According to HSE06 + spin-orbit coupling, the junction between Zn₀.₇₅Mg₀.₂₅O and ZnO, (0001) orientation, at the in-plane lattice constant of In₀.₃₁₂₅Al₀.₆₈₇₅N has a conduction band lineup (ZnO measured from Zn0.75Mg0.25O) of -0.369 eV, a calculated E_g(Zn0.75Mg0.25O) of 3.039 eV and a calculated E_g(ZnO) of 2.475 eV. At the N12 level, LaIrAl₃ (I4mm, No. 107) (fixed LaIrGa₃ cell) shows a lowest optical-branch frequency at the BZ center (negative for an imaginary mode) of 69.76 cm-1. According to r²SCAN+rVV10, SrPaUS₆ (P-31c, No. 163) has an absolute difference between majority- and minority-spin VBM energies of 0.55 eV and a spin splitting between the conduction band edges of 0.45 eV. At the MS-B86bl level, RhAsS (P2₁3, No. 198) shows a formation enthalpy of -0.6 eV/atom. According to r²SCAN shifted to the HSE06 gap, IrSiS (P2₁/c, No. 14) has a RI (long-wavelength limit) of 3.50, an ε_∞ of 12.3, an index of refraction n for 589 nm light of 4.08, a double refraction at long wavelengths of 0.137, a 589 nm birefringence of 0.319 and a direct-transition absorption onset at α = 1 × 10⁴ cm⁻¹ of 1.95 eV. According to r²SCAN, NbPt₅ (Cmmm, No. 65) has a ρλ along the worst axis of 15.2 ×10⁻¹⁶ Ω m². At the r²SCAN shifted to the HSE06 gap level, K₂Te₄O₉ (P2₁/c, No. 14) shows a principal index of refraction at λ = 589 nm with vibration direction 47° from c of 1.92, a refractive index n at 30° from [100] (λ = 589 nm) of 2.03 and a b-axis refractive index at 589 nm of 2.11. According to r²SCAN, Pb2(BO3)Br (P321) (at 300 K) has a frequency at 50% cumulative lattice thermal conductivity for 100 nm grains of 38 cm-1.